UNi5 (F-43m), +3% biaxial strain in the (111) plane
functional: PET-OMat-S (machine-learned potential)
strain energy Es: 22.09 meV atom⁻¹
avg. in-plane stress (+ = tension): 8.616 GPa